{"compound": "Ni5AlSe2", "space_group": "I4/mmm", "system": "sheet, 2 layers", "method": "rVV10", "cleaving energy [J m⁻²]": 0.52}
{"compound": "Zn(0001)/SiO₂(0001) (quartz type) stack", "method": "r²SCAN+rVV10", "remark": "this method failed a lab check: a work of adhesion's change between two substrates", "work of separation [J m⁻²]": 0.260, "effective work of adhesion min(W_sep, 2γ_metal) [J m⁻²]": 0.258, "contact angle [degrees]": 124}
{"compound": "C₁₀H₈ClN₃", "space_group": "No. 2", "method": "mBEEF", "remark": "doubtful: it includes the strain energy of another functional's geometry", "formation enthalpy [eV/atom]": -0.07}
{"compound": "chalcopyrite In₀.₅Ga₀.₅P", "method": "r2SCAN", "electron effective mass mn* (density of states) [mₑ]": 0.11, "effective DOS Nc (T = 300 K) [per cm³]": 8.7e+17, "splitting between the lowest and second-lowest conduction bands [eV]": 0.26, "hole effective mass [mₑ]": 0.45, "hole density-of-states effective mass [mₑ]": 1.1, "effective density of states in the valence band at room temperature [per cm³]": 3e+19}
{"compound": "BiAgBaTe₃", "space_group": "No. 11", "method": "r²SCAN+rVV10", "electron effective mass m* [mₑ]": 0.24}
{"compound": "Cu₃Sr₂O₅", "space_group": "No. 65", "system": "start: r²SCAN", "method": "spin-polarised G₀W₀@r²SCAN (with r²SCAN+U's spin-orbit coupling added)", "fundamental gap from one-shot GW on top of r2SCAN with SOC included [eV]": 1.35, "conduction band edge spin splitting (r2SCAN+G0W0 with SOC) [eV]": 0.00, "position of the lowest empty d state relative to the CBM from r²SCAN-based G₀W₀ with spin-orbit coupling [eV]": 0.00}
{"compound": "film of Pd₃B(010) on TiSi₂(001) (Fddd)", "method": "r²SCAN+rVV10", "work of separation [J m⁻²]": 3.50, "shortest nearest-neighbor distance across the interface [angstrom]": 2.35, "ΔΦ (Pd₃B relative to TiSi₂) [eV]": 0.75}
{"compound": "NiLiP₃O₉", "space_group": "No. 146", "method": "r²SCAN+U", "formation enthalpy [eV/atom]": -2.29}
{"compound": "Ta₅LaN₄", "space_group": "No. 10", "method": "r2SCAN", "cell volume per atom [Å³/atom]": 13.7}
{"compound": "LaSrAsTe", "space_group": "No. 160", "system": "hole transport", "method": "r²SCAN+SOC", "remark": "The undoped crystal's own electrons and holes change the coefficient by 10 μV/K or more up to 10¹⁸ per cm³ at 900 K, and the second set's often at heavier doping and lower temperature too. Those values hang on the gap, and on giving electrons and holes the same relaxation time. r2SCAN usually makes a gap too narrow. HSE06 gives these bands a gap of 1.12 eV", "S (600 K, doping 1e+18 cm⁻³) [μV/K]": 551, "S (600 K, doping 1e+19 cm⁻³) [μV/K]": 356, "S (600 K, doping 1e+20 cm⁻³) [μV/K]": 183, "S (600 K, doping 1e+21 cm⁻³) [μV/K]": 79}
{"compound": "Fdd2 Sr3As4(010) on Pnma MoO3(100)", "method": "r²SCAN+rVV10", "work of separation [J m⁻²]": 1.00, "shortest nearest-neighbor distance across the interface [angstrom]": 2.42, "interface dipole potential step ΔV [eV]": -3.06}
{"compound": "LiLuNiSn", "space_group": "F-43m", "system": "+2% biaxial strain in the (001) plane", "method": "LDA", "lowest ω_opt(Γ) (< 0 if imaginary) [cm⁻¹]": 141.2}
{"compound": "InCdAgF₆", "space_group": "No. 102", "method": "r2SCAN", "electron effective mass in the ab plane [mₑ]": 0.48, "me* along c [mₑ]": 0.45}
{"compound": "ordered RhIn₀.₂₅Al₀.₇₅", "space_group": "No. 123", "system": "-1% biaxial strain in the (001) plane", "method": "PBEsol", "DOS near EF (about ±0.2 eV) [states/eV per atom]": 0.301, "E_strain [meV atom⁻¹]": 0.882, "half-trace of the in-plane stress tensor (compression negative) [GPa]": -1.644}
{"compound": "VNbTaN₃", "space_group": "No. 143", "method": "PBEsol", "lowest ω_opt(Γ) (< 0 if imaginary) [cm⁻¹]": 161.6, "ρab (phonon-limited, 300 K) [μΩ cm]": 22.83, "ρc (phonon-limited, 300 K) [μΩ cm]": 29.89, "λe-ph": 0.165, "electron mean free path λ (300 K) [nm]": 15.74}
{"compound": "GaAgSiO₄", "space_group": "No. 161", "method": "PBEsol", "formation enthalpy [eV/atom]": -1.85}
{"compound": "LaB", "space_group": "No. 63", "method": "r²SCAN+rVV10", "cohesive energy [eV/atom]": 5.63, "density ρ [g/cc]": 5.61}
{"compound": "hexagonal boron nitride", "system": "Cl diffusing interstitially, 1- charge state", "method": "RPA+ on r²SCAN's orbitals", "remark": "this method missed its lab check", "diffusion barrier in the (0 0 1) plane [eV]": 0.25}
{"compound": "C15 ZrMo2", "space_group": "Fd-3m", "system": "(111) surface, ending in 3 Mo over Zr", "method": "r2SCAN", "workfunction [eV]": 4.65}
{"compound": "MgBeSe2", "space_group": "I-42d", "method": "diffusion Monte Carlo on cohesion (with LDA's fixed nodes, against r²SCAN)", "DMC correction to E_coh [eV/atom]": -0.05}
{"compound": "Pt₃FeB₂", "space_group": "No. 42", "method": "PET-OMat-S (machine-learned potential)", "lowest ω_opt(Γ) (< 0 if imaginary) [cm⁻¹]": -92.78}
{"compound": "MoK₂Br₄Cl₂", "space_group": "No. 12", "method": "r²SCAN+U+rVV10", "E above hull [meV atom⁻¹]": 15, "density ρ [g/cc]": 3.59}
{"compound": "AgPt₃La₂As₄", "space_group": "No. 115", "method": "r2SCAN", "density ρ [g/cc]": 10.4}
{"compound": "AlPSe", "space_group": "No. 11", "method": "r²SCAN+rVV10", "bandgap pressure coefficient αP [meV/GPa]": -7.8, "theoretical band gap volume deformation potential [eV]": 0.13, "theoretical rate of change of the minimum vertical gap with the natural logarithm of volume [eV]": 0.07, "B [GPa]": 16.8}